| compound | symmetry | functional | result |
|---|---|---|---|
| lead manganese titanium oxide (Pb8MnTi7O24) | P4mm, tetragonal | DFT-HSE06 | theoretical band gap with SOC 2.20 eV |
| Cr(100) [Im-3m] on a LaMg2(100) [Fd-3m] substrate | - | r2SCAN+rVV10 | work of interfacial separation 1.91 J/m^2; shortest nearest-neighbour distance across the interface 2.64 Å; interfacial contact potential 0.850 eV |
| Rb2PuBr6 | P21/c | r2SCAN+U | Pu–Br nearest-neighbor distance 2.76 Å; Rb–Br nearest-neighbor distance 3.48 Å |
| calcium hafnium iridium oxide (CaHfIrO6) | P-31c, trigonal | DFT-r2SCAN | V/N 13.3 Å3/atom |